Calculated properties

ZrGeTe4 in Cmc21, no. 36, scheme: MBD-FI, parts: layers | HSE06+TS (on r2SCAN+rVV10's structures) | exfoliation energy in HSE06+TS 26.5 meV/Å²